{"formula": "MnP-type PtGe", "sg": "Pnma", "xc": "r2SCAN meta-GGA", "a-axis thermal pressure coefficient at room temperature [MPa/K]": 5.5, "b-axis thermal pressure coefficient at room temperature [MPa/K]": 5.3, "thermal pressure coefficient along the c axis at room temperature [MPa/K]": 5.9}